Computed values

ThCr2Si2-type SrCo2Si2 (space group I4/mmm)
functional: BEEF-vdW
unit-cell volume: 166.0 Å³
number of atoms in the cell: 10

MnF (space group Cmcm)
functional: r2SCAN+U
unit cell volume: 247.4 Å³
number of formula units Z: 8

Ru4VGe3 (space group I4/mmm, tetragonal)
functional: r2SCAN
unit cell volume (Z = 2): 216.3 Å³
volume per atom: 13.52 Å³

ZnSiAs2 (space group Pna2_1, orthorhombic)
functional: vdW-DF2
unit cell volume (Z = 4): 387.0 Å³
volume per atom: 24.19 Å³

Cu3Au-type Pt3Sc
functional: PBEsol
unit cell volume (Z = 1): 61.68 Å³
volume per atom: 15.42 Å³

Mn2CuGa (space group P4/mmm)
functional: r2SCAN
conventional cell volume (4 atoms): 54.80 Å³

MgHfAs2 (space group I-42d)
functional: PBEsol
conventional cell volume (Z = 4): 433.1 Å³

C26H24Cl6N2O2Pt (space group P-1, triclinic)
functional: r2SCAN+rVV10
unit cell volume (Z = 1): 657.0 Å³

LiCs2SbBr6 (space group P4/mmm, tetragonal)
functional: LDA
volume of the unit cell (Z = 1): 320.7 Å³

Na2Mo6Se3S3 (space group P21/m)
functional: r2SCAN+rVV10
unit-cell volume: 554.1 Å³
number of atoms in the cell: 28

TiTaW2Mo4 (space group R-3m)
functional: EAM (force field)
unit cell volume (hexagonal axes): 389.8 Å³
number of formula units Z: 3

InB3N4 (space group P-43m, cubic)
functional: rev-vdW-DF2
unit cell volume: 65.65 Å³
number of formula units Z: 1
volume per atom: 8.206 Å³